First-principles data

Calculations on YSc3Se6 in P21/m with r²SCAN yield a hole mass (at 18° from a) of 0.35 m_e, a hole mass (along b) of 1.9 m_e and a hole mass (at 18° from the normal to the ab plane) of 2.1 m_e.
Calculations on Ca2Sb2O6(O2) in P-1, triclinic with r²SCAN yield a hole mass (along c) of 4.0 m_e and a hole mass (at 6° from the normal to the bc plane) of 50 m_e.
With r²SCAN, we obtain for RbTeF5 in Pnma a hole mass (along b) of 15 m_e.
Calculations on ordered Rb0.25K0.25Na0.5I in P2/m, monoclinic with r2SCAN+rVV10 yield a hole mass (at 6° from the normal to the bc plane) of 2.5 m_e, a hole mass (along b) of 2.5 m_e and a hole mass (at 6° from c) of 2.6 m_e.
Calculations on lithium cerium cobalt hydride (Li2CeCoH8) in P-3m1, trigonal with r²SCAN yield a hole mass (along c) of 17 m_e.
Calculations on sodium thallium iron oxide (Na2TlFeO4) in P2/m, monoclinic with r2SCAN+U yield a hole mass (along b) of 0.72 m_e and a hole mass (at 6° from a) of 29 m_e.
Calculations on cesium silver yttrium chloride (CsAg2YCl6) in R3, rhombohedral with r2SCAN+rVV10 yield a hole mass (in the ab plane) of 2.5 m_e and a hole mass (along c) of 1.2 m_e.
Calculations on Fe3O2F4 in Cmmm with r2SCAN+U yield a hole mass (along c) of 3.5 m_e.
Calculations on CsUPo2 in P6_3/mmc, hexagonal with r2SCAN+rVV10 yield a hole mass (in the ab plane) of 1.6 m_e.
With r²SCAN, we obtain for SrAl4Sb2O12 in I4/m a hole mass (in the ab plane) of 1.8 m_e and a hole mass (along c) of 2.4 m_e.
With r²SCAN, we obtain for Ag2PHSe4 in P1, triclinic a hole mass (at 21° from [111]) of 0.69 m_e, a hole mass (at 12° from [10−1]) of 1.0 m_e and a hole mass (at 9° from [1−11]) of 4.0 m_e.
With r²SCAN, we obtain for layered perovskite RbLaNb2O7 in Imma, orthorhombic a hole mass (along a) of 3.1 m_e, a hole mass (along c) of 5.5 m_e and a hole mass (along b) of 45 m_e.
With r2SCAN+U, we obtain for Co2GeF8 in P-1, triclinic a hole mass (at 9° from [111]) of 38 m_e.
Calculations on iron neptunium oxide (FeNpO4) in P2_1/c, monoclinic with r2SCAN+U yield a hole mass (along [101]) of 1.9 m_e and a hole mass (at 5° from [10−1]) of 49 m_e.
With r2SCAN+U, we obtain for CaFe(SO4)2 in C2/m, monoclinic a hole mass (along a) of 6.2 m_e and a hole mass (along b) of 18 m_e.
With r²SCAN, we obtain for CaMg14ZnO16 in P4/mmm a hole mass (in the ab plane) of 14 m_e and a hole mass (along c) of 0.73 m_e.